First-principles data

Crystal, Space group, Method, Result
VMoSi3C5, "P3m1, no. 156", DFT-PBEsol, cell volume 109.5 Å³; number of formula units Z 1
lithium metaborate, "P2_1/c, no. 14", r2SCAN+rVV10, unit cell volume (Z = 4) 145.6 Å³